Computed values

According to r²SCAN, TiB (titanium monoboride) (Cmcm) has an incompressibility of 216 GPa.
At the r²SCAN level, Ba4 O12 Ti1 Zr3 (P4/mmm) shows an incompressibility of 166 GPa.
At the r²SCAN level, Zr2Pd4Au3 (C2/m) shows an unscreened plasma energy of the conduction electrons of 3.46 eV, a minimum Drude plasma frequency over polarization directions of 3.12 eV, a lowest volume plasmon energy E_p of 11.76 eV, a solar absorptance at zero transmittance of 47 %, a luminous transmittance T_lum for a 10 nm thin film of 19 % and a width of the hyperbolic frequency range of 0.00 eV.
At the HSE level, Sn_Nb (3-fold site) in C1 Cu1 Nb2 S2 (P3m1) (1 in 8) shows a substitution energy E_sub of 5.15 eV.
At the r²SCAN level, Ag1 Ca2 Cl6 Li1 (R3) (at 1 GPa) shows a strong-absorption edge at α = 10 × 10⁴ cm⁻¹ of 5.662 eV, a reflectance R at λ = 589 nm of 8.315 %, an optical constant n at 589 nm of 1.810, an Im(ñ) at 589 nm of 0.000, an optical constant n at 193 nm of 2.191 and an Im(ñ) at 193 nm of 0.255.
According to GGA-PBEsol, SrZnSi (P63/mmc) has an atomic volume of 23.1 Å³ per atom.
At the r2SCAN+D3(BJ) level, KYSe2 (C2/m) shows a direction-averaged optical dielectric constant of 4.864 and a directionally averaged long-wavelength refractive index of 2.205.
According to HSE06 with spin–orbit coupling, electrons in Ba3SrY2Sb2O12 (R3) has a S at carrier concentration 1e+18 cm⁻³ and T = 600 K of -474 uV/K, a S at carrier concentration 1e+19 cm⁻³ and T = 600 K of -280 uV/K, a S at carrier concentration 1e+20 cm⁻³ and T = 600 K of -125 uV/K and a S at carrier concentration 1e+21 cm⁻³ and T = 600 K of -69 uV/K.
At the r²SCAN level, Al3 Pt1 Sr1 (I4mm) shows a heat of formation of -0.73 eV/atom.
At the r²SCAN level, Ru5 Sc4 V1 (P4/mmm) shows an ε_2 at 0.5 eV excluding the intraband (Drude) term of 43, an ε_2 at 0.75 eV excluding the intraband (Drude) term of 27, an ε_2 at 1 eV excluding the intraband (Drude) term of 25, an ε_2 at 1.25 eV excluding the intraband (Drude) term of 31, an ε_2 at 1.5 eV excluding the intraband (Drude) term of 21 and an ε_2 at 2 eV excluding the intraband (Drude) term of 21.
According to r²SCAN, NdBi(PO4)2 (I-4m2) has a heat of formation of -2.65 eV/atom.
At the GGA-PBEsol level, Mo1 Si4 Ti1 (Cccm) shows a G-modulus of 133 GPa and a Young modulus of 322 GPa.
At the r²SCAN level, Ge3 Ir2 Ru1 Sc3 (Amm2) shows an average imaginary part of the interband relative permittivity (800–2500 nm) of 16.
At the HSE06 with spin–orbit coupling level, hole carriers in Rh2 Se4 Zn1 (Fd-3m) shows a S at carrier concentration 1e+18 cm⁻³ and T = 300 K of 716 uV/K, a S at carrier concentration 1e+19 cm⁻³ and T = 300 K of 518 uV/K, a S at carrier concentration 1e+20 cm⁻³ and T = 300 K of 318 uV/K and a S at carrier concentration 1e+21 cm⁻³ and T = 300 K of 115 uV/K.
According to r²SCAN, Cd1 Mg1 Te4 Zn2 (I-42m) has an atomic volume of 31.4 Å³ per atom.
At the r²SCAN level, Cr1 Mn1 S4 Zn1 (Imma) (at 600 K) (remark: metallic, and in good metals electrons carry most of the heat; the lattice part leaves out scattering by electrons, so may be too high) shows a κ_ph of 4.6 W/m·K, a monoisotopic lattice thermal conductivity of 4.7 W/m·K, a lattice thermal conductivity at a grain size of 100 nm of 3.0 W/m·K, a lattice contribution to the thermal diffusivity of 2.1 mm²/s, an isochoric volumetric heat capacity of 2.22 MJ/(m³ K) and a heat-capacity-weighted anharmonic linewidth (% of frequency) of 3.3.
According to r²SCAN, Rh5 Y1 (P6/mmm) has a heat of formation of -0.32 eV/atom.
At the r²SCAN level, HfNb2C (Cmmm) shows a heat of formation of -0.45 eV/atom.
According to r²SCAN, Ba1 Rh1 Sn1 (P21/c) has an incompressibility of 34 GPa.
At the GGA-PBEsol level, CoIn2TiO6 (R3) (+2.25% biaxial strain in the (0001) plane) shows an ε_⊥ (normal to the (0001) plane) of -2.296 %.
According to PBEsol+DMFT, Cr3 Os1 S4 (P-1) has a maximum PM-phase persistent d-shell moment of 0.264 Bohr magnetons, a largest equal-time local magnetic moment of any d shell of 2.006 Bohr magnetons and a mass enhancement factor of 1.192.
At the rMS-RPBEl level, Ag1 Hf1 Zn4 (P6/mmm) (on the lattice of MgHfZn4) shows a near-Fermi-level density of states (DOS, window half-width ≈ 0.2 eV) of 0.387 states/eV per atom.
At the HSE06 with spin–orbit coupling level, electrons in PdO2 (Pnnm) shows a maximum S²σ/τ at room temperature of 28 ×10¹⁰ W/(m K² s), a maximum S²σ/τ at 600 K of 70 ×10¹⁰ W/(m K² s) and a maximum S²σ/τ at 900 K of 110 ×10¹⁰ W/(m K² s).
According to r²SCAN, Pd3 Rh1 Y4 (001) (Pmm2) (outermost layer Y, subsurface Pd) has an average surface energy of 0.98 J/m² and a mean surface stress (f_xx + f_yy)/2 (tension positive) of 1.2 N/m.